DFT results

* calcium oxide CaO2 (space group No. 205): HLE16 ⟨ε_∞⟩ 2.712, orientationally averaged refractive index in the long-wavelength limit 1.647, Δn (n_e − n_o) 0.000; vs measured: CaO2 (tetragonal, I4/mmm): refractive index 1.895 (at 589 nm)